Task: estimate the MACE-MPA-0 (machine-learned potential) result for La2NiO4 (Fmmm).
Answer: volume of the conventional unit cell (Z = 4) 380.2 Å³